First-principles data

hybrid DFT (HSE06) run on Li6NBr3 (space group P-3m1) finished: unit cell volume = 161.7 Å³, number of atoms in the cell = 10, volume per atom = 16.17 Å³
MACE-MPA-0 (machine-learned potential) run on LaBa2TaO6 (space group C2/m) finished: unit cell volume = 332.2 Å³, number of formula units Z = 2
PET-OMat-S (machine-learned potential) run on ZrTa2N (space group P4/nmm) finished: unit cell volume (Z = 2) = 124.1 Å³
DFT-LDA run on AlBAs2 (space group P-4m2) finished: unit cell volume = 70.40 Å³, number of formula units Z = 1
DFT (PBE) run on Zr5Si3 (space group I4/mcm) finished: unit cell volume (Z = 4) = 613.1 Å³, volume per atom = 19.16 Å³
DFT (PBEsol) run on Y2W2O9 (space group P-1) finished: unit cell volume = 315.5 Å³, number of formula units Z = 2, volume per atom = 12.13 Å³
RPBE run on Li2TaNbO6 (space group R3) finished: unit cell volume (hexagonal axes) = 336.5 Å³, number of atoms in the cell = 30, volume per atom = 11.22 Å³
WC run on Cu2AlGaS4 (space group I-4) finished: unit cell volume = 296.4 Å³, number of atoms in the cell = 16